Simulation summary

crystal  symmetry  system  functional  result  observed
tetragonal Al3FeMn2  P4/mmm, no. 123  -  SevenNet-0 (machine-learned potential)  volume per atom 12.3 Å³ per atom  -
HfZrO4  Cmmm  -  DFT (r2SCAN)  thermal pressure coefficient along the a axis at 300 K 1.7 MPa/K; thermal pressure coefficient along the b axis at 300 K 1.9 MPa/K; c-axis thermal pressure coefficient at 300 K 3.2 MPa/K  -
orthorhombic CuHo2KSe4  Cmcm, no. 63  at 300 K  r2SCAN+rVV10  a-axis κ_ph within one 100 nm crystallite 2.5 W m⁻¹ K⁻¹; lattice thermal conductivity κ_L of an individual 100 nm crystallite along the b axis 1.0 W m⁻¹ K⁻¹; single-grain lattice thermal conductivity κ_l (c axis, 100 nm grain) 1.2 W m⁻¹ K⁻¹  -
Co impurity in Ru  -  -  DFT (r2SCAN)  concentration coefficient of the stacking fault energy (SFE) -12.929 mJ/m² per at.%; pure-metal stacking-fault energy 702.062 mJ/m²; solute relaxation volume -2.318 Å^3  -
monoclinic AuBaF6  C2/m, no. 12  -  r2SCAN+rVV10  density 6.26 g cm⁻³; formation energy with respect to competing phases 25 meV per atom; atomisation energy per atom 3.76 eV per atom  -
Ag (100) contact to MoSi2N4 monolayer  -  -  r2SCAN+rVV10  unrelaxed work of separation W_sep 0.434 J/m2; interlayer distance 3.08 angstrom; WF of the contact 4.29 eV; change in E_vac after adding the 2D layer -0.685 eV  -
cubic CdTe4Zn3  P-43m, no. 215  substitutional nitrogen impurity at the tellurium site (N_Te)  hybrid DFT (HSE06)  (0/1-) level relative to the valence band maximum 0.08 eV; (0/1-) level's depth below the conduction band minimum 1.96 eV  -
bcc argon  Im-3m, no. 229  -  HSE06+D3  calculated minimum direct energy gap 10.18 eV  Ar (fcc, Fm-3m): band gap 14.15 eV